compound & method & work of separation [J/m²] & shortest distance across [Å] & interface dipole [eV] \\
\hline
α-ThSiO$_4$ (100) deposited on cubic ZrO$_2$ (111) & r²SCAN+rVV10 & 1.59 & 2.10 & 0.26 \\